Computed values

We ran r2SCAN on tetragonal lanthanum gold nitride La$_6$Au$_3$N$_2$ (I4/mmm, no. 139) and found that its N(E$_F$) is 1.06 per eV per atom. When orthorhombic TiRuRhIr intermetallic (Pmmm, no. 47) is calculated with r2SCAN, the N(E$_F$) is 1.04 per eV per atom. We ran r2SCAN on tetragonal BaLa$_2$Ag intermetallic (P4mm, no. 99) and found that its N(E$_F$) is 0.86 per eV per atom. When AgCuBr3 (C2/c) is calculated with r²SCAN+U+rVV10, the N(E$_F$) is 0.97 per eV per atom.